First-principles data

r2SCAN+rVV10 predicts that Nd$_5$CuTe$_4$ in No. 87 has a density of 7.04 g/cm³, an energy above competing phases of 20 meV/atom and a states at Fermi level of 0.38 per eV per atom. r2SCAN meta-GGA predicts that EuPd3B in Pm-3m (remark: elastically unstable) has a density of 9.81 g/cm³. r2SCAN+U predicts that Na$_3$SrCrW$_2$ReO$_{12}$ in No. 13 has a density of 6.96 g/cm³ and an energy above competing phases of 45 meV/atom. r2SCAN+U gives Ba$_2$NiPdO$_5$ in No. 14 a density of 5.99 g/cm³ and an energy above competing phases of 44 meV/atom.